NaSrHgBi [P42/mmc] | AMSET without the carriers' screening of phonons (r2SCAN's bands fitted to HSE06's, with spin-orbit coupling) | inverse hole lifetime due to polar phonons in the impurity-free crystal at 300 K: 22.0 per ps